When YScInN3 (space group Imm2) (uniaxial [001] strain of +0.75%) is calculated with MS2, the CBM effective mass is 0.41 m₀.